First-principles data

Task: estimate the HSE result for Cl5 Cs1 Cu1 Rb2 in Ibam, orthorhombic.
Answer: computed direct gap Eg^dir 2.34 eV

Task: estimate the r2SCAN+D3(BJ) result for CH4 in C2/c, monoclinic (remark: without LO-TO splitting).
Answer: highest Γ-point phonon frequency 3161 cm⁻¹

Q: What does r²SCAN give for Al1 Mg1 Pd1 in Amm2, orthorhombic?
A: The net spin moment is 0.00 μB/atom.

Task: estimate the r2SCAN+rVV10 with HSE06 band edges result for hexagonal GaN(10-10) contacted by cubic ZrN(100) (remark: this method failed a lab check: a barrier's change between two metals on one substrate).
Answer: n-SBH 1.38 eV and p-SBH 1.82 eV

Q: What does r2SCAN+SOC give for AuSnAs in C2 (remark: The undoped crystal's own electrons and holes change the coefficient by 10 μV/K or more up to 10¹⁹ per cm³ at 300 K, up to 10²⁰ at 600 K and up to 10²⁰ at 900 K, and the second set's often at heavier doping and lower temperature too. Those values, of which some even have their sign reversed, hang on the gap, and on giving electrons and holes the same relaxation time. r2SCAN usually makes a gap too narrow. HSE06 gives these bands a gap of 0.14 eV)?
A: The largest principal value of the undoped σ/τ tensor at 300 K is 1.6 ×10¹⁸ per Ω m s, the largest principal value of the undoped σ/τ tensor at 600 K is 7.5 ×10¹⁸ per Ω m s, the largest principal value of the undoped σ/τ tensor at 900 K is 18 ×10¹⁸ per Ω m s, the σ2/τ (undoped, 300 K) is 0.92 ×10¹⁸ per Ω m s, the σ2/τ (undoped, 600 K) is 4.5 ×10¹⁸ per Ω m s and the σ2/τ (undoped, 900 K) is 11 ×10¹⁸ per Ω m s.

Q: What does GGA-PBEsol give for Hf substituting for Pd in B2 PdCu in Pm-3m (1 in 16) (remark: doubtful: the average over energy may be far from the value at the Fermi level itself, and can even change the other way)?
A: The density of states within about 0.4 eV of the Fermi energy is 0.476 states/eV per atom.

Q: What does r²SCAN give for La1 Pd6 Pt6 in Immm, orthorhombic?
A: The 400–700 nm absorption cross section per volume of a sphere in water in the small-particle limit is 16 μm²/μm³ and the 700–1350 nm absorption cross section per volume of a sphere in water in the small-particle limit is 3.6 μm²/μm³.

Q: What does r²SCAN give for Ag2 La1 Mg4 in P42/mnm, tetragonal?
A: The heat of formation is -0.21 eV atom⁻¹.

Task: estimate the r2SCAN+rVV10 result for K2InGaBr4 in P2/m.
Answer: heat of formation -1.26 eV atom⁻¹

Q: What does HSE give for As2 Fe3 Ti2 in R3m, rhombohedral?
A: The clamped-ion dielectric permittivity ε(∞) is 21.6, the n is 4.64, the refractive index anisotropy (Δn) is 0.146, the normal-incidence reflectance below the band gap is 0.417 and the high-frequency polarizability α∞ is 18.7 Å³ per formula unit.

Task: estimate the r2SCAN+rVV10 result for Au2AgNiIn2 in P-4m2.
Answer: density of states within about 0.2 eV of the Fermi energy 0.486 states/eV per atom

Task: estimate the r2SCAN with HSE06 band edges result for As incorporated on the Ta sublattice in B-Ta2O5 in C2/c, monoclinic.
Answer: number of unpaired electrons (q = +2) 0.00, number of unpaired electrons (q = +1) 1, number of unpaired electrons (q = 0) 0.00 and number of unpaired electrons (q = -2) 0.00

Task: estimate the r²SCAN result for N1 Ti9 in R-3m, rhombohedral.
Answer: compression modulus 101 GPa

Q: What does r2SCAN+rVV10 give for Br1 Pt1 Te2 in C2/m, monoclinic?
A: The D(EF) with spin-orbit interaction is 0.41 per eV per atom.

Q: What does r2SCAN+rVV10 with HSE06 band edges give for a Se-on-Br antisite defect in As1 Ba2 Br1 Se3 in Pnma, orthorhombic (in the growth regime where the defect forms most readily) (remark: further charges may be stable)?
A: The defect formation energy with EF halfway between the VBM and CBM is -0.20 eV.

Q: What does GGA-PBEsol give for K2PtF4 in P4/mmm (remark: doubtful)?
A: The harmonic average of the effective mass of holes over crystal directions is 0.901 mₑ.